Calculated properties

| compound | symmetry | case | functional | remark | result | experiment |
|---|---|---|---|---|---|---|
| AgGaGeSe4 | I-4 | - | r²SCAN+rVV10 | - | energy above the ground-state hull 8 meV atom⁻¹; cohesive energy (E_coh) 3.44 eV atom⁻¹; density 5.29 g/cm³ | AgGaGeSe4 (tetragonal, I-42d): density 5.389 g/cm³ (calculated from X-ray cell) |
| NbWSe5 | P21/m | - | HSE06 | - | calculated SOC-corrected band gap 0.00 eV | - |
| Pd4SnSb | C2/m | - | r2SCAN | - | D(E_F) with spin-orbit interaction 0.44 per eV per atom | - |
| Ti2C | Fd-3m | - | r2SCAN | - | relative volume increase due to zero-point motion 0.52 % of volume; V(300 K) 13.45 Å^3/atom; theoretical density at a temperature of 300 K 4.44 g/cm³; static-lattice bulk modulus 147 GPa; 0 K bulk modulus 144 GPa; 300 K bulk modulus 143 GPa | - |
| C9H6Br2Cl2N4O2 | P-1 | - | r²SCAN+rVV10 | - | m_e* 4.70 m₀ | - |
| C6H3F3 | C2/c | - | MS1 | - | calculated E_g (direct) 4.966 eV | - |
| YMgScS4 | Imma | conduction electrons | r²SCAN + spin-orbit coupling | - | thermopower at 600 K for a doping level of 1e+18 cm⁻³ -532 μV K⁻¹; thermopower at 600 K for a doping level of 1e+19 cm⁻³ -337 μV K⁻¹; thermopower at 600 K for a doping level of 1e+20 cm⁻³ -171 μV K⁻¹; thermopower at 600 K for a doping level of 1e+21 cm⁻³ -90 μV K⁻¹ | - |
| Ta3MoGa2C2 | P3m1 | - | r2SCAN | - | 4p-projected electron count per Ga site in the occupied bands 2.2; centroid of the occupied Ga 4p PDOS (E_F = 0) -3.58 eV; 2p-projected electron count per C site in the occupied bands 3.2; centroid of the occupied C 2p PDOS (E_F = 0) -5.53 eV | - |
| BiAsSe3 | P21/m | - | r²SCAN + spin-orbit coupling | The undoped crystal's own electrons and holes change the coefficient by 10 μV/K or more up to 10¹⁹ per cm³ at 600 K and up to 10²⁰ at 900 K, and the second set's often at heavier doping and lower temperature too. Those values hang on the gap, and on giving electrons and holes the same relaxation time. r2SCAN usually makes a gap too narrow. HSE06 gives these bands a gap of 0.67 eV | intrinsic σ/τ along the most conductive axis at room temperature 0.00089 ×10¹⁸ per Ω m s; intrinsic σ/τ along the most conductive axis at 600 K 0.16 ×10¹⁸ per Ω m s; intrinsic σ/τ along the most conductive axis at 900 K 1.1 ×10¹⁸ per Ω m s; σ_2/τ (undoped, 300 K) 0.00028 ×10¹⁸ per Ω m s; σ_2/τ (undoped, 600 K) 0.062 ×10¹⁸ per Ω m s; σ_2/τ (undoped, 900 K) 0.54 ×10¹⁸ per Ω m s | - |
| La2In2Si | Cmcm | - | r2SCAN | - | fractional change in magnetic moment per fractional change in volume -0.53; bulk modulus of elasticity 62.8 GPa | - |
| MgCu4As2 | P42/mnm | - | r2SCAN | - | Cu quadrupolar coupling constant C_Q (absolute value) 7.76 MHz; maximum copper nuclear quadrupole resonance (NQR) frequency 3.99 MHz; zz component of the As electric-field-gradient tensor in its principal axis system -6.30 ×10²¹ V/m²; As quadrupolar asymmetry parameter η_Q 0.55; As quadrupolar coupling constant C_Q (absolute value) 47.4 MHz; maximum arsenic nuclear quadrupole resonance (NQR) frequency 24.8 MHz | - |
| NbCoGa | P-62m | lattice fixed to that of NbCoSn | r2SCAN | - | calculated bandgap 0.0 eV | - |